Computed values

We ran MACE-MPA-0 (machine-learned potential) on Nb1 O6 P1 Pb2 (space group Pmm2) and found that its unit cell volume (10 atoms) is 153.4 Å³. We ran PET-MAD-S 1.6 (machine-learned potential) on Be2 Mg2 Pb1 Te5 (space group R3m) and found that its unit cell volume (hexagonal axes) is 932.4 Å³, its number of formula units Z is 3 and its volume per atom is 31.08 Å³.